| Crystal | Space group | Case | Method | Remark | Result |
|---|---|---|---|---|---|
| tetragonal SiSe2 (silicon diselenide) | I4/mcm, no. 140 | free holes | r2SCAN with spin–orbit coupling | - | Seebeck coefficient at 300 K (doping 1e+18 per cm³) 550 μV/K; Seebeck coefficient at 300 K (doping 1e+19 per cm³) 353 μV/K; Seebeck coefficient at 300 K (doping 1e+20 per cm³) 169 μV/K; Seebeck coefficient at 300 K (doping 1e+21 per cm³) 58 μV/K |
| orthorhombic Ni6SiB2 | Immm, no. 71 | - | DFT (r2SCAN) | - | absorption of a small sphere in water (400 to 700 nm) 20 μm²/μm³; absorption of a small sphere in water (700 to 1350 nm) 5.0 μm²/μm³ |
| triclinic GaAlSTeSe | P1, no. 1 | ε_biax = -0.5% in the (100) plane | DFT (r2SCAN) | - | mean electron mass 0.33 m_e |
| rhombohedral IrF3 (iridium trifluoride) | R-3c, no. 167 | (0001) slab, top layer a half layer of Ir, then 3 F, from the bulk band edges | DFT (r2SCAN) | - | surface electron affinity 5.57 eV |
| monoclinic Sc8P4S3 | C2/m, no. 12 | - | DFT (r2SCAN) | - | volume 19.2 Å³/atom |
| cubic BaHg4F12 | Im-3m, no. 229 | - | DFT (r2SCAN) | - | mean Bader charge (Ba) 1.75 e; mean Bader charge (Hg) 1.52 e; mean Bader charge (F) -0.65 e |
| Pd5AgZn4 | P4/mmm | (101) surface, 11.4 Å film | SG4 | - | work function 4.10 eV |
| Na14Mg2Te9 | P-3 | Na vacancy, site 2c at 0 0 0.25 | r2SCAN+rVV10 with HSE06 band edges | further charges may be stable | transition level above valence band (0/-1) 0.95 eV; transition level below conduction band (0/-1) 2.08 eV |
| LaCu5Ga7 | Imm2 | - | DFT (r2SCAN) | - | bulk modulus 104 GPa |
| BaAu2SnSe3S | P1 | electrons | HSE06 with spin–orbit coupling | - | Seebeck coefficient at 900 K (doping 1e+18 per cm³) -624 μV/K; Seebeck coefficient at 900 K (doping 1e+19 per cm³) -428 μV/K; Seebeck coefficient at 900 K (doping 1e+20 per cm³) -247 μV/K; Seebeck coefficient at 900 K (doping 1e+21 per cm³) -104 μV/K |
| orthorhombic Ni5Pt6Ga | Cmmm, no. 65 | - | r2SCAN with spin–orbit coupling | - | magnetic anisotropy constant 1.18 MJ/m³; magnetic anisotropy energy 0.24 meV per magnetic atom; magnetic anisotropy field 6.7 T; magnetic hardness parameter 2.74; bound on the energy product 39 kJ/m³; spin magnetisation 0.44 T |
| LuSi on Si(001), with segregated Er | - | - | DFT (r2SCAN) | - | interface energy 0.76 J/m² |
| tetragonal Cs2K2OAt2 | I4/mmm, no. 139 | - | PET-MAD-S 1.6+D3(BJ) (machine-learned potential) | - | volume 42.6 Å³/atom |
| cubic Sr2NiO4 (100) surface | Fd-3m, no. 227 | top layer a half layer of Sr, then 2 O | DFT (r2SCAN) | - | tensile surface stress averaged over directions 0.4 N/m |
| Sc5Ge2Se2 | Cmce | - | DFT (r2SCAN) | metallic, and in good metals electrons carry most of the heat | bulk over shear modulus 1.73; longitudinal sound speed 5.41 km/s; transverse sound speed 3.09 km/s; mean sound speed 3.44 km/s; Debye temperature 378 K; minimum lattice thermal conductivity 0.88 W/(m K) |
| tetragonal Ag3Hg2AsI4 | I-4m2, no. 119 | temperature: 600 | self-consistent phonons (a learned potential corrected by r2SCAN, on DFT's structure as the potential relaxed it when warm) | - | lowest static frequency in the superlattice at 600 K by SCPH in a potential corrected to r2SCAN -7 cm⁻¹; static frequency of the softest mode that doubles the cell at 600 K by SCPH in a potential corrected to r2SCAN -7 cm⁻¹; static frequency of the lowest optical mode at Γ at 600 K by SCPH in a potential corrected to r2SCAN 16 cm⁻¹; static frequency of the lowest optical mode at Γ, if it's polar, at 600 K by SCPH in a potential corrected to r2SCAN 16 cm⁻¹; anharmonicity σ at 600 K by SCPH in a potential corrected to r2SCAN 0.56; vibrational free energy at 600 K by SCPH in a potential corrected to r2SCAN -292.1 meV per atom |
| cubic La3Ir4Sn4 | I-43m, no. 217 | - | DFT (r2SCAN) | - | electrons per atom (filled shells, Sn 5s) 1.4; band centre from the Fermi level (filled shells, Sn 5s) -8.53 eV; electrons per atom (filled shells, Sn 5p) 2.7; band centre from the Fermi level (filled shells, Sn 5p) -3.67 eV |
| rhombohedral graphite (carbon) | - | - | rev-vdW-DF2 | - | lowest optical phonon at the zone centre (negative if imaginary) 854.3 cm⁻¹ |
| murdochite-type Mg6MnO8 | - | temperature: 300, grain: 20, mass of: Mn, mass: 24.3 | Boltzmann equation in r2SCAN+U, with Mn's mass set to 24.3 | without scattering by spins | mean lattice thermal conductivity at 300 K by the Boltzmann equation in r2SCAN+U, with one element's mass changed 17.31 W/(m K); lattice thermal conductivity in its best direction at 300 K by the Boltzmann equation in r2SCAN+U, with one element's mass changed 17.31 W/(m K); lattice thermal conductivity in its worst direction at 300 K by the Boltzmann equation in r2SCAN+U, with one element's mass changed 17.31 W/(m K); ratio of the best direction's lattice thermal conductivity to the worst's at 300 K by the Boltzmann equation in r2SCAN+U, with one element's mass changed 1.00; mean lattice thermal conductivity with one isotope of each element at 300 K by the Boltzmann equation in r2SCAN+U, with one element's mass changed 18.04 W/(m K); lattice thermal conductivity along a at 300 K by the Boltzmann equation in r2SCAN+U, with one element's mass changed 17.31 W/(m K) |
| Sn5GeSb4 | I4/mmm | - | hybrid DFT (HSE06) | - | calculated band gap with spin-orbit coupling 0.00 eV |
| tetragonal Rb2PtI2Cl4 | I4/mmm, no. 139 | - | hybrid DFT (HSE06) | - | calculated band gap 1.51 eV |
| cubic Sr2YAsO6 | Fm-3m, no. 225 | - | hybrid DFT (HSE06) | - | electronic permittivity 3.66; refractive index 1.91; birefringence 0.000; reflectance below the gap 0.098; electronic polarisability 14.6 Å³ per formula unit |
| tetragonal Zr3Ni4Bi2Sb2 | I-42m, no. 121 | - | DFT (r2SCAN) | signs depend on the cell's orientation | piezoelectric stress coefficient (e14) -0.10 C/m²; piezoelectric stress coefficient (e36) -0.08 C/m² |
| monoclinic CsSrSiO3(OH) | P2_1, no. 4 | - | r2SCANh, of the electrons alone, at long wavelengths | - | birefringence 0.045; refractive index 1.567 |